r²SCAN run on Ca2Pt6Si3 [P-62m] finished: CIE 1976 lightness = 76, CIE a* = 4, b* = 0.00, C* value in CIELAB color space = 4